Calculated properties

With DFT (r2SCAN), we obtain for MnFeRhP (space group I-4, #82) a formation energy per atom of -0.44 eV/atom.